- monoclinic niobium indium oxide Nb$_2$InO$_6$ (space group C2/m, No. 12): DFT (r2SCAN) conventional cell volume (Z = 2) 243.4 Å³
- tetragonal chromium(IV) fluoride (CrF$_4$) (space group I4$_1$md, No. 109): DFT (r2SCAN) conventional cell volume 238.4 Å³, number of formula units Z 4
- monoclinic Sc$_2$Mn$_2$Si$_2$C (space group C2/m, No. 12): DFT (r2SCAN) conventional cell volume 197.5 Å³, number of formula units Z 2
- trigonal niobium tungsten molybdenum sulfide NbW$_2$MoS$_8$ (space group P3m1, No. 156): GFN1-xTB (tight binding) conventional cell volume (Z = 1) 204.0 Å³
- tetragonal strontium zinc fluoride Sr$_2$ZnF$_6$ (space group I4/mmm, No. 139): DFT (PBEsol) conventional cell volume 245.0 Å³, number of atoms in the cell 18, volume per atom 13.61 Å³
- cubic intermetallic Nd$_7$Th (space group Fm$\bar{3}$m, No. 225): r2SCAN+rVV10 conventional cell volume (Z = 4) 1095 Å³
- monoclinic lead mercury telluride Pb$_5$HgTe$_6$ (space group C2/m, No. 12): DFT (PBEsol) conventional cell volume (Z = 2) 777.9 Å³
- tetragonal Ba$_4$SbAsBr$_2$ (space group I$\bar{4}$m2, No. 119): DFT (r2SCAN) conventional cell volume 649.2 Å³, number of formula units Z 2
- orthorhombic indium gallium aluminum nitride InGa$_3$AlN$_5$ (space group Imm2, No. 44): SevenNet-0 (machine-learned potential) conventional cell volume 245.6 Å³, number of atoms in the cell 20, volume per atom 12.28 Å³
- tetragonal Zn$_2$STe (space group P$\bar{4}$m2, No. 115): DFT (r2SCAN) conventional cell volume (4 atoms) 95.29 Å³
- cubic praseodymium hexaboride (PrB$_6$) (space group Pm$\bar{3}$m, No. 221): DFT (r2SCAN) conventional cell volume 70.98 Å³, number of formula units Z 1, volume per atom 10.14 Å³
- Ba2HgS5 (space group Pnma): hybrid DFT (HSE06) conventional cell volume 903.7 Å³, number of formula units Z 4
- Heusler DyPd2Pb: DFT (r2SCAN) conventional cell volume 318.9 Å³, number of atoms in the cell 16
- tetragonal cesium calcium fluoride Cs$_2$CaF$_4$ (space group I4/mmm, No. 139): DFT (PBEsol) conventional cell volume (14 atoms) 293.8 Å³
- rhombohedral lanthanum indium gallium oxide La$_2$InGaO$_6$ (space group R$\bar{3}$, No. 148): DFT (PBEsol) conventional cell volume (hexagonal axes) 384.4 Å³, number of formula units Z 3
- rhombohedral Cd$_5$SSe$_3$Te (space group R3m, No. 160): Stillinger-Weber (force field) conventional cell volume (hexagonal axes, 30 atoms) 847.2 Å³
- trigonal beryllium zinc sulfide BeZnS$_2$ (space group P3m1, No. 156): MACE-MPA-0 (machine-learned potential) conventional cell volume (4 atoms) 69.36 Å³
- Hf4IrNi (space group F-43m): DFT (PBE) conventional cell volume 1802 Å³, number of formula units Z 16
- tetragonal Np$_2$SbO$_2$ (space group I4/mmm, No. 139): DFT (PBE) conventional cell volume (Z = 2) 188.1 Å³
- hexagonal intermetallic Ba$_2$Sr$_3$Al$_6$ (space group P$\bar{6}$m2, No. 187): DFT (r2SCAN) conventional cell volume (11 atoms) 333.6 Å³, volume per atom 30.33 Å³
- cubic Li$_4$Cl$_3$F (space group Pm$\bar{3}$m, No. 221): r2SCAN+D3(BJ)-ATM conventional cell volume 116.6 Å³, number of atoms in the cell 8
- monoclinic yttrium aluminum indium telluride YAl$_2$In$_3$Te$_6$ (space group C2/m, No. 12): DFT (r2SCAN) conventional cell volume 739.9 Å³, number of formula units Z 2
- orthorhombic lead zirconium tin oxide Pb$_2$ZrSnO$_6$ (space group Fmm2, No. 42): DFT (r2SCAN) conventional cell volume (Z = 4) 565.6 Å³
- tetragonal tungsten arsenide WAs (space group I4$_1$md, No. 109): CHGNet 0.3.0 (machine-learned potential) conventional cell volume (8 atoms) 131.8 Å³